Formula, Symmetry, System, Theory, Remark, Result
BiSb3Te6, R3m, antimony-site hafnium (HfSb), a hydrogen-like model (on r2SCAN+rVV10's band mass), a hydrogen-like estimate, HSE06 donor ionization energy 0.00 eV; HSE06 depth of the defect's deepest level from the nearer band edge 0.00 eV
strontium niobium oxide (Sr6Nb2O11), P1, niobium-site sulfur (SNb), the study of a defect in HSE06 (with r2SCAN's lattice and size correction), -, "HSE06 donor ionization energy 1.76 eV; HSE06 acceptor ionisation energy of the defect, measured from the top of the valence band 3.38 eV; HSE06 depth of the defect's deepest level from the nearer band edge 1.76 eV"